Compound, Space group, Theory, Result
Ni2SbTe2, "P63/mmc, hexagonal", r2SCAN, solar absorptance αs (flat surface) 44 %; −ε1/ε2 at 350 nm 0.30; optical reflectivity at a wavelength of 350 nm 49 %; visible light transmittance of a film 10 nm thick 22 %; 350 nm reflectivity contrast between light polarizations 3 points; ratio of the second-largest to the largest principal plasma energy 1
MgPtSi, "Pnma, orthorhombic", r2SCAN, solar absorptance αs (flat surface) 30 %; −ε1/ε2 at 633 nm 1.28; optical reflectivity at a wavelength of 633 nm 74 %; visible light transmittance of a film 10 nm thick 40 %
LuY2BeB5, "Amm2, orthorhombic", r2SCAN, solar absorptance αs (flat surface) 50 %; −ε1/ε2 at 633 nm 0.12; optical reflectivity at a wavelength of 633 nm 46 %
Hf3TiC2Cl4, "P3m1, trigonal", r2SCAN+rVV10, solar absorptance αs (flat surface) 51 %; −ε1/ε2 at 633 nm 0.00; optical reflectivity at a wavelength of 633 nm 51 %; 633 nm reflectivity contrast between light polarizations 34 points
Sr3Ni6Zn2Ge, "P-3m1, trigonal", r2SCAN, solar absorptance αs (flat surface) 43 %; −ε1/ε2 at 633 nm 0.12; optical reflectivity at a wavelength of 633 nm 48 %; visible light transmittance of a film 10 nm thick 34 %; 633 nm reflectivity contrast between light polarizations 16 points; avg. imaginary dielectric constant from band-to-band transitions (800–2500 nm) 15.8
CrB-type CaSi, Cmcm, r2SCAN, solar absorptance αs (flat surface) 63 %; −ε1/ε2 at 250 nm 0.33; optical reflectivity at a wavelength of 250 nm 47 %; visible light transmittance of a film 10 nm thick 33 %
PtCu4Al2, "C2/m, monoclinic", r2SCAN, solar absorptance αs (flat surface) 29 %; −ε1/ε2 at 800 nm 1.42; optical reflectivity at a wavelength of 800 nm 81 %; visible light transmittance of a film 10 nm thick 43 %; 800 nm reflectivity contrast between light polarizations 10 points; ratio of the second-largest to the largest principal plasma energy 0.80
Ca2Co3NiB4, "C222, orthorhombic", r2SCAN, solar absorptance αs (flat surface) 53 %; −ε1/ε2 at 633 nm 0.04; optical reflectivity at a wavelength of 633 nm 47 %; 633 nm reflectivity contrast between light polarizations 20 points; ratio of the second-largest to the largest principal plasma energy 0.98
LiCaCd, "Imm2, orthorhombic", r2SCAN, solar absorptance αs (flat surface) 23 %; −ε1/ε2 at 633 nm 2.12; optical reflectivity at a wavelength of 633 nm 81 %; visible light transmittance of a film 10 nm thick 52 %; 633 nm reflectivity contrast between light polarizations 6 points; ratio of the second-largest to the largest principal plasma energy 0.92
Ni3S2, "R32, rhombohedral", r2SCAN, solar absorptance αs (flat surface) 38 %; visible light transmittance of a film 200 nm thick 0.0 %; optical reflectivity at a wavelength of 633 nm 63 %; −ε1/ε2 at 633 nm 0.58; 633 nm reflectivity contrast between light polarizations 3 points
BaAlSi, P-6m2, r2SCAN, solar absorptance αs (flat surface) 61 %; −ε1/ε2 at 532 nm 0.00; optical reflectivity at a wavelength of 532 nm 36 %; visible light transmittance of a film 10 nm thick 38 %; 532 nm reflectivity contrast between light polarizations 12 points
SrSnBi2, "P4/mmm, tetragonal", r2SCAN+rVV10, solar absorptance αs (flat surface) 21 %; −ε1/ε2 at 633 nm 1.31; optical reflectivity at a wavelength of 633 nm 78 %; visible light transmittance of a film 10 nm thick 25 %; 633 nm reflectivity contrast between light polarizations 1 points; ratio of the second-largest to the largest principal plasma energy 1
ScNiP, "P-6m2, hexagonal", r2SCAN, solar absorptance αs (flat surface) 51 %; −ε1/ε2 at 633 nm 0.10; optical reflectivity at a wavelength of 633 nm 52 %
InNbTe2, P-6m2, r2SCAN, solar absorptance αs (flat surface) 56 %; −ε1/ε2 at 633 nm 0.00; optical reflectivity at a wavelength of 633 nm 44 %; visible light transmittance of a film 10 nm thick 39 %
Ti3AlC2, P63/mmc, r2SCAN, solar absorptance αs (flat surface) 49 %; −ε1/ε2 at 633 nm 0.00; optical reflectivity at a wavelength of 633 nm 47 %; 633 nm reflectivity contrast between light polarizations 14 points; ratio of the second-largest to the largest principal plasma energy 1
Ba2PdAl7, "P4mm, tetragonal", r2SCAN, solar absorptance αs (flat surface) 39 %; −ε1/ε2 at 633 nm 0.17; optical reflectivity at a wavelength of 633 nm 59 %; visible light transmittance of a film 10 nm thick 21 %; 633 nm reflectivity contrast between light polarizations 12 points; avg. imaginary dielectric constant from band-to-band transitions (800–2500 nm) 31.9
SrTl3, "Pm-3m, cubic", r2SCAN, solar absorptance αs (flat surface) 15 %; −ε1/ε2 at 532 nm 2.67; optical reflectivity at a wavelength of 532 nm 84 %; visible light transmittance of a film 10 nm thick 39 %; 532 nm reflectivity contrast between light polarizations 0 points
Lu6SbTe5, "P-3m1, trigonal", r2SCAN+rVV10, solar absorptance αs (flat surface) 47 %; −ε1/ε2 at 633 nm 0.06; optical reflectivity at a wavelength of 633 nm 33 %; visible light transmittance of a film 10 nm thick 60 %; 633 nm reflectivity contrast between light polarizations 1 points; ratio of the second-largest to the largest principal plasma energy 1
V3CAs, "Cmcm, orthorhombic", r2SCAN, solar absorptance αs (flat surface) 41 %; −ε1/ε2 at 633 nm 0.12; optical reflectivity at a wavelength of 633 nm 59 %; visible light transmittance of a film 10 nm thick 22 %; 633 nm reflectivity contrast between light polarizations 4 points; ratio of the second-largest to the largest principal plasma energy 0.97
TiPd7, "Fm-3m, cubic", r2SCAN, solar absorptance αs (flat surface) 31 %; −ε1/ε2 at 633 nm 0.48; optical reflectivity at a wavelength of 633 nm 63 %; visible light transmittance of a film 10 nm thick 23 %; 633 nm reflectivity contrast between light polarizations 0 points; ratio of the second-largest to the largest principal plasma energy 1
ZrNbP, Pnma, r2SCAN, solar absorptance αs (flat surface) 44 %; −ε1/ε2 at 633 nm 0.00; optical reflectivity at a wavelength of 633 nm 55 %; visible light transmittance of a film 10 nm thick 20 %; 633 nm reflectivity contrast between light polarizations 3 points; avg. imaginary dielectric constant from band-to-band transitions (800–2500 nm) 35.7
Au2InAl2, "I4/mmm, tetragonal", r2SCAN, solar absorptance αs (flat surface) 20 %; −ε1/ε2 at 633 nm 1.19; optical reflectivity at a wavelength of 633 nm 79 %; visible light transmittance of a film 10 nm thick 21 %; 633 nm reflectivity contrast between light polarizations 12 points; ratio of the second-largest to the largest principal plasma energy 1
AgHg2Pt3Se6, "P-3m1, trigonal", r2SCAN, solar absorptance αs (flat surface) 53 %; visible light transmittance of a film 200 nm thick 0.0 %
MoPtAl, "F-43m, cubic", r2SCAN, solar absorptance αs (flat surface) 47 %; −ε1/ε2 at 633 nm 0.00; optical reflectivity at a wavelength of 633 nm 54 %; visible light transmittance of a film 10 nm thick 12 %